CaYSe2 [R-3m]; PBEsol; lowest ω_opt(Γ) (< 0 if imaginary) 148.9 cm^-1
ScNi4Cu [F-43m, No. 216]; LDA; lowest ω_opt(Γ) (< 0 if imaginary) 107.9 cm^-1
Al4GaN5 [Immm, No. 71], -1.2% biaxial strain parallel to (001); PBEsol; lowest ω_opt(Γ) (< 0 if imaginary) 172.0 cm^-1; mean high-frequency relative permittivity 5.565; directionally averaged long-wavelength refractive index 2.359
Pb3SnSe3Te [R3m, No. 160], -3% (0001) biaxial strain, out-of-plane dimension fixed; PBEsol; lowest ω_opt(Γ) (< 0 if imaginary) 45.02 cm^-1
B2PSb [R3m, No. 160], +4.5% biaxial strain parallel to (0001); r2SCAN; lowest ω_opt(Γ) (< 0 if imaginary) 154.7 cm^-1; orientation-averaged phonon thermal conductivity at room temperature 58.63 W/m-K; κ_ph ∥ c at room temperature 62.61 W/m-K; orientation-averaged phonon thermal conductivity at room temperature for isotopically pure material 62.73 W/m-K
Ti5TaIr2 [P-4m2, No. 115]; PBEsol; lowest ω_opt(Γ) (< 0 if imaginary) 109.7 cm^-1
NaGeO6I [P312, No. 149]; SevenNet-0 (machine-learned potential); lowest ω_opt(Γ) (< 0 if imaginary) 121.0 cm^-1
Nb2S5 [C2/c, No. 15]; r2SCAN; lowest ω_opt(Γ) (< 0 if imaginary) 60.26 cm^-1